First-principles data

CuPt-ordered InGaSb₂ (space group R3m) by PBE → unit cell volume (hexagonal axes) 405.1 Å³, number of formula units Z 3
Ba₂CaTe₃ (space group P-3m1) by LDA → unit cell volume (6 atoms) 221.4 Å³, volume per atom 36.90 Å³
HfTi₂Pt₂NiAl₃ (space group Amm2) by r2SCAN → unit cell volume (18 atoms) 282.8 Å³
ordered Hg₀.₅Zn₀.₅Se (space group P3m1) by MACE-MPA-0+D3(BJ) (machine-learned potential) → unit cell volume 104.0 Å³, number of atoms in the cell 4, volume per atom 26.00 Å³
NbW₂Al (space group Fm-3m) by LAK → unit cell volume 265.0 Å³, number of atoms in the cell 16
LaPt₂Ga₄ (space group I4/mmm) by r2SCAN+rVV10 → unit cell volume (Z = 4) 570.9 Å³, volume per atom 20.39 Å³
ordered InSe₀.₅S₀.₅ (space group P-6m2) by PBE+D3 → unit cell volume (8 atoms) 228.6 Å³, volume per atom 28.57 Å³
Ba₂LuGaSnO₃ (space group P4/nmm) by r2SCAN → unit cell volume (Z = 2) 332.8 Å³